Simulation summary

| crystal | space group | functional | r2SCAN resistivity of a square wire of width 8 nm at 300 K [uOhm cm] |
|---|---|---|---|
| perovskite CaPdH₃ | #221 | r2SCAN meta-GGA | 8.5 |
| LiPdPtBe | F-43m | r2SCAN meta-GGA | 21.4 |